Simulation summary

1. AlO(NO3) (space group P21, #4): r²SCAN unit cell volume 549.7 Å³, number of atoms in the cell 36
2. CTe2 (space group P42/mnm, #136): optB88-vdW volume of the unit cell 221.8 Å³, number of formula units Z 2
3. SnHf2N4 (space group Imma, #74): PBE unit cell volume 380.6 Å³, number of formula units Z 4, volume per atom 13.59 Å³
4. Sr2TiIrS6 (space group I4/m, #87): PET-OMat-S (machine-learned potential) cell volume 419.4 Å³, number of atoms in the cell 20
5. HgY (space group Pm-3m, #221): MACE-MPA-0 (machine-learned potential) conventional cell volume (Z = 1) 51.86 Å³
6. Ag2MnGeSe4 (space group Pmn21, #31): r2SCAN+rVV10 unit cell volume 399.8 Å³, number of atoms in the cell 16
7. Rb2TcI6 (space group Fm-3m): r²SCAN volume of the unit cell 1502 Å³, number of formula units Z 4
8. Cu2InN (space group Cmcm, #63): PET-MAD-S 1.6 (machine-learned potential) volume of the conventional unit cell (16 atoms) 266.6 Å³
9. MnTiO4 (space group P-421m, #113): r2SCAN+U unit cell volume 118.3 Å³, number of formula units Z 2
10. Ta4AlC3 MAX phase: r2SCAN, at 300 K with vibrations conventional cell volume (Z = 2) 206.1 Å³
11. Co7Ge (space group Im-3m, #229): r²SCAN unit-cell volume 180.5 Å³, number of atoms in the cell 16, volume per atom 11.28 Å³
12. breithauptite (NiSb): PBEsol unit cell volume (4 atoms) 67.31 Å³
13. In2VAsSe6 (space group Pm, #6): r2SCAN+rVV10 volume of the unit cell 527.0 Å³, number of atoms in the cell 20, volume per atom 26.35 Å³
14. GePb6C7 (space group R3m, #160): optB88-vdW cell volume (hexagonal axes, 42 atoms) 790.5 Å³
15. pyrite-type MnTe2 (space group Pa-3): LDA unit cell volume 246.6 Å³, number of atoms in the cell 12
16. RuCo3Ni2 (space group Pmmm, #47): PBEsol volume of the unit cell 65.56 Å³, number of atoms in the cell 6
17. CdGa2Se2Te2 (space group C2, #5): r²SCAN unit cell volume 412.5 Å³, number of atoms in the cell 14, volume per atom 29.47 Å³
18. Ga11AlO18 (space group P3, #143): r²SCAN unit cell volume (Z = 1) 286.2 Å³
19. FeCu3Ni3 (space group I4mm, #107): PET-OMat-S (machine-learned potential) cell volume V (Z = 2) 158.2 Å³
20. Ba2AgP (space group R-3m, #166): vdW-DF3-opt1 cell volume V (hexagonal axes) 443.5 Å³, number of atoms in the cell 12
21. SrLa2As2 (space group P4/mbm, #127): r2SCAN+rVV10 cell volume V 288.9 Å³, number of formula units Z 2
22. CPO2NF2 (space group I-4, #82): r2SCAN+D4 unit-cell volume 794.6 Å³, number of atoms in the cell 56
23. CrB-type SrGe: r²SCAN cell volume (8 atoms) 230.4 Å³, volume per atom 28.80 Å³
24. PtTe5 (space group P-1, #2): r²SCAN unit cell volume 178.5 Å³, number of atoms in the cell 6
25. LiNiO2 (space group P-1): r²SCAN cell volume V 130.2 Å³, number of atoms in the cell 16
26. MnTe (space group P63/mmc, #194): PBEsol (remark: not the ground state) volume of the conventional unit cell 82.93 Å³, number of atoms in the cell 4
27. Ga2AlTe3 (space group C2/m, #12): r²SCAN volume of the conventional unit cell (Z = 4) 777.8 Å³
28. YNiIn2 (space group Cmcm, #63): r²SCAN volume of the conventional unit cell (16 atoms) 329.4 Å³
29. MgPt4PdSb (space group P4/mmm, #123): TM unit cell volume 116.3 Å³, number of atoms in the cell 7, volume per atom 16.62 Å³
30. 1T-TaSe2: rev-vdW-DF2 conventional cell volume (Z = 1) 65.40 Å³
31. B2 CaTl: PBEsol cell volume (2 atoms) 55.48 Å³, volume per atom 27.74 Å³
32. Y6Zn3Si2Ge (space group C2/m): r²SCAN unit cell volume (24 atoms) 528.8 Å³